DFT results

When barium manganese sulfide (Ba2MnS3) (Pnma) is calculated with DFT-r2SCAN, the mean field temperature is 176 K, the Curie Weiss temperature is -210 K and the magnon bandwidth is 20 meV. When it is measured, the Curie-Weiss temperature is -210 K (K2AgI3 type, Curie-Weiss fit above 300 K, magnetic susceptibility).

When C6H8CoO4 (C2/c) is calculated with r2SCAN+rVV10, the mean field temperature is 111 K, the Curie Weiss temperature is 111 K and the magnon bandwidth is 38 meV.

We ran DFT-r2SCAN on intermetallic HfTaCr (Imma) and found that its mean field temperature is 1040 K, its Curie Weiss temperature is -750 K, its magnon bandwidth is 438 meV and its fastest magnon speed is 150 km/s.

We ran DFT-r2SCAN on thallium silver manganese chloride (Tl2AgMnCl6) (I4/m) and found that its mean field temperature is 450 K, its Curie Weiss temperature is 450 K and its magnon bandwidth is 77 meV.